{"formula": "La4SiO2", "sg": "Cmcm", "xc": "DFT (r2SCAN)", "remark": "the magnetic order is undecided", "magnetic moment [μB per atom]": 0.0}
{"formula": "WAs2O8", "sg": "C2/m", "xc": "r2SCAN+rVV10", "electron mass (along b) [m_e]": 0.42, "electron mass (at 2° from [10−1]) [m_e]": 5.4, "electron mass (at 20° from the normal to the ab plane) [m_e]": 11}
{"formula": "AlCd2AgO4", "sg": "I-42m", "case": "Co_Al", "xc": "r2SCAN with HSE06 band edges", "zero phonon line (hole capture at charge 0) [eV]": 1.16, "relaxation energy (hole capture at charge 0) [eV]": 0.46, "mean phonon energy (hole capture at charge 0) [meV]": 58, "lower bound on the Huang Rhys factor (hole capture at charge 0)": 7.9, "classical barrier to nonradiative capture (hole capture at charge 0) [eV]": 0.26, "emission peak if radiative (hole capture at charge 0) [eV]": 0.70}
{"formula": "GaRb2CsOS2", "sg": "P21/c", "case": "temperature: 300", "xc": "hybrid DFT (HSE06)", "lattice thermal conductivity along c at 300 K by the Boltzmann equation in HSE06 [W/(m K)]": 0.38}
{"formula": "CuTaSi", "sg": "Pnma", "xc": "DFT (r2SCAN)", "field gradient Vzz (Ta) [×10²¹ V/m²]": 7.32, "field gradient's asymmetry (Ta)": 0.51, "quadrupole coupling size (Ta) [MHz]": 561, "highest NQR line (Ta) [MHz]": 117, "field gradient Vzz (Cu) [×10²¹ V/m²]": 1.00, "field gradient's asymmetry (Cu)": 0.67}
{"formula": "CeUCl6", "sg": "P-6", "xc": "r2SCAN+U", "magnetic moment [μB per atom]": 0.0}
{"formula": "cubic titanium(IV) carbide", "case": "dilute Sc_Ti", "xc": "DFT (r2SCAN)", "heat of solution at saturation [eV]": 0.56, "change of volume [Å³ per solute atom]": 4.3}
{"formula": "zincblende GeSi", "sg": "F-43m", "case": "In_Ge, in the growth that favours it most", "xc": "r2SCAN with HSE06 band edges", "formation energy with Fermi level in mid gap [eV]": 1.10}